Within DFT-r2SCAN, W₄MoCr₅ [P4/mmm] is found to have a reflectance (450 nm) of 60 %, a reflectance (550 nm) of 58 %, a reflectance (633 nm) of 57 % and a reflectance (650 nm) of 57 %.
Within r²SCAN+U, La5NiRe3O16 [P-1] is found to have an elastic constant (C45) of 5.4 GPa, an elastic constant (C46) of 3.5 GPa and an elastic constant (C56) of 3.8 GPa.
Within rev-vdW-DF2, InAsSe [Pnma] is found to have a computed band gap of 0.50 eV.
Fe₅Ni₆Sn [C2/m] was studied in DFT-HSE06, where its density of states within about 0.4 eV of the Fermi level equals 0.283 states/eV per atom, its spin polarisation near the Fermi level equals -21.22 % and its largest spin moment on one atom equals 3.388 μB.
KCr2F12 [P-1] was studied in r²SCAN+U+rVV10, where its magnetic moment equals 0.07 μB per atom.
PdInSn₂ [P2₁/m] was studied in DFT-r2SCAN, where its field gradient Vzz (Pd) equals -1.33 ×10²¹ V/m², its field gradient's asymmetry (Pd) equals 0.74, its quadrupole coupling size (Pd) equals 21.3 MHz, its highest NQR line (Pd) equals 5.87 MHz, its field gradient Vzz (In) equals -8.94 ×10²¹ V/m² and its field gradient's asymmetry (In) equals 0.97.
BaCuAl [Pnma] was studied in DFT-r2SCAN, where its reflectance (450 nm) equals 56 %, its reflectance (550 nm) equals 56 %, its reflectance (633 nm) equals 60 % and its reflectance (650 nm) equals 60 %.
Within a photodiode's simulation (drift-diffusion, with HSE06's gap and AMSET on r²SCAN's bands), Sr(NO₃)₂ [Pa3̄] (remark: for evenly absorbed light, since the calculation absorbs none) is found to have a photodiode bandwidth of 0.02 GHz and a saturation current density of 2.93 A/cm².
Within DFT-r2SCAN, Hf4CoGa [I422] is found to have a field gradient Vzz (Hf) of 14.9 ×10²¹ V/m², a field gradient's asymmetry (Hf) of 0.54, a quadrupole coupling size (Hf) of 1210 MHz, a highest NQR line (Hf) of 252 MHz, a field gradient Vzz (Co) of 2.25 ×10²¹ V/m² and a field gradient's asymmetry (Co) of 0.00.
Within DFT-HSE06, SnGe4C [Imm2] (at 3 GPa) is found to have a volume of 19.8 Å³ per atom.
Within DFT-HSE06, RuCoNi₂Si₈ [P4/mmm] is found to have a computed band gap of 0.00 eV.
Na₃AuIn₃O₈ [C2/m] was studied in DFT-HSE06, where its computed band gap equals 1.72 eV.